Computed values

| Crystal | Symmetry | Method | Result |
|---|---|---|---|
| Sc2YAl2N5 | R3m, No. 160 | HSE06 | cell volume V (hexagonal axes, 30 atoms) 320.6 Å³; volume per atom 10.69 Å³ |
| LiBiPb2O6 | P4/mmm, No. 123 | PBE | cell volume V 153.5 Å³; number of formula units Z 1; volume per atom 15.35 Å³ |
| TiVO4 | Cm | PET-OMat-S (machine-learned potential) | cell volume V 291.3 Å³; number of formula units Z 4 |
| AlSb | F-43m, No. 216 | PBE | cell volume V 242.1 Å³; number of formula units Z 4 |
| Hf3ZrO8 | P2/m, No. 10 | HSE06 | cell volume V 149.7 Å³; number of formula units Z 1; volume per atom 12.47 Å³ |
| La8Te | P-62m | PET-OMat-S (machine-learned potential) | cell volume V 324.2 Å³; number of atoms in the cell 9 |
| BaZnAs | C2/m, No. 12 | r2SCAN+rVV10 | cell volume V 346.8 Å³; number of formula units Z 4 |
| In2PSb | R3m | PET-OMAD-S (machine-learned potential) | cell volume V (hexagonal axes) 357.1 Å³; number of formula units Z 3; volume per atom 29.76 Å³ |
| TaNb3Mo3Al | R3, No. 146 | PET-OMAD-S (machine-learned potential) | cell volume V (hexagonal axes) 396.4 Å³; number of atoms in the cell 24; volume per atom 16.52 Å³ |
| AgB3P3 | Pm | LDA | cell volume V (7 atoms) 112.8 Å³; volume per atom 16.11 Å³ |
| PTeSe | C2/m, No. 12 | r²SCAN | cell volume V (Z = 4) 315.4 Å³ |
| HfNi4 | I4/m | PBEsol | cell volume V (10 atoms) 121.5 Å³ |
| ordered Zr0.5Ti2.5Co2Si3 | Amm2, No. 38 | PBEsol | cell volume V 434.3 Å³; number of atoms in the cell 32 |
| MgLaPt2P2 | P-3m1, No. 164 | PET-OMat-S (machine-learned potential) | cell volume V 114.1 Å³; number of formula units Z 1 |
| RbBaRhF6 | F-43m | r²SCAN | cell volume V 562.0 Å³; number of formula units Z 4; volume per atom 15.61 Å³ |
| Hf3TiRh4Si4 | Pm | PET-OMat-S (machine-learned potential) | cell volume V 186.6 Å³; number of atoms in the cell 12 |
| B1 KBr | - | r2SCAN+rVV10 | cell volume V (8 atoms) 279.8 Å³ |
| pyrochlore AgSbO3 | - | HSEsol | cell volume V 1061 Å³; number of atoms in the cell 80; volume per atom 13.26 Å³ |
| TiNb2N3 | P-3m1, No. 164 | PBE | cell volume V 62.12 Å³; number of formula units Z 1; volume per atom 10.35 Å³ |
| LiBiO3 | Pccn, No. 56 | r²SCAN | cell volume V (Z = 8) 470.0 Å³ |
| LiAgGa2Se4 | I-4, No. 82 | r2SCAN+SOC | cell volume V 385.7 Å³; number of formula units Z 2 |
| Nb2MoIrO8 | Imm2 | PBEsol | cell volume V 270.0 Å³; number of atoms in the cell 24 |
| rutile SnO2 | P42/mnm | PET-MAD-S 1.6 (machine-learned potential) | cell volume V (6 atoms) 72.50 Å³ |
| C4Br6 | C2/m, No. 12 | rVV10 | cell volume V 588.0 Å³; number of atoms in the cell 20 |